Calculated properties

RbAgZrTeSe2 in Cmcm, (131) surface
functional: r2SCAN+rVV10
surface energy: 0.43 J/m^2

beta-MoB (010) surface in Cmcm, #63
functional: r2SCAN meta-GGA
surface energy: 2.80 J/m^2

ordered HfZr0.5Ti0.5N (010) surface in Amm2, #38, thickness t = 3.7 Å
functional: r2SCAN meta-GGA
surface energy: 2.43 J/m^2

Y3Mg3N5 (11-20) surface in P6_3/mmc, #194
functional: r2SCAN meta-GGA
surface energy: 1.92 J/m^2